First-principles data

Compound	Space group	Method	Volume of the conventional unit cell [Å³]	Number of atoms in the cell
Cs4Cl3Br	I4/mmm	HSE06	722.6	16